Computed values

1. titanium vanadium oxide TiV2O4 in #227, start: r²SCAN: G0W0@r2SCAN G₀W₀(r²SCAN) bandgap 1.22 eV, minimum direct quasiparticle gap within a single spin channel (G_0W_0, r²SCAN starting point) 1.26 eV, CBM exchange splitting ΔE_ex (G₀W₀/r²SCAN) 0.00 eV, exchange splitting of the valence band maximum from G₀W₀ on top of r²SCAN 0.00 eV